Compound & Space group & System & Theory & Remark & Result \\
\hline
CaTi$_{2}$O$_{5}$ & No. 55 & Ni incorporated on the Ti sublattice, 4h position, fractional coordinates 0.12, 0.64, 0.5, optimal growth conditions for forming this defect & r²SCAN with HSE06 band edges & further charges may be stable & formation energy (charge 0, Fermi level at VBM) 2.02 eV; formation energy (charge -1, Fermi level at VBM) 3.28 eV; formation energy (charge -2, Fermi level at VBM) 5.93 eV \\
HfS2 & Fd-3m & interstitial S, in the growth that favours it most & r²SCAN with HSE06 band edges & further charges may be stable & formation energy (charge 0, Fermi level at VBM) 1.11 eV \\
Ca$_{2}$Ge$_{7}$O$_{16}$ & No. 117 & vanadium incorporated on the Ge sublattice, 4g position, fractional coordinates 0.37, 0.87, 0, growth environment where the defect forms most readily & r²SCAN with HSE06 band edges & - & formation energy (charge +1, Fermi level at VBM) -1.85 eV; formation energy (charge -1, Fermi level at VBM) 4.33 eV \\
Ca$_{3}$Ge$_{2}$As$_{4}$ & No. 14 & Ge vacancy, Wyckoff site 4e at 0.21, 0.63, 0.03, growth conditions giving the lowest defect formation energy & r²SCAN with HSE06 band edges & further charges may be stable & formation energy (charge +2, Fermi level at VBM) 0.68 eV; formation energy (charge 0, Fermi level at VBM) 1.43 eV; formation energy (charge -1, Fermi level at VBM) 2.83 eV; formation energy (charge -2, Fermi level at VBM) 3.58 eV; formation energy (charge -3, Fermi level at VBM) 4.06 eV; formation energy (charge -4, Fermi level at VBM) 5.14 eV \\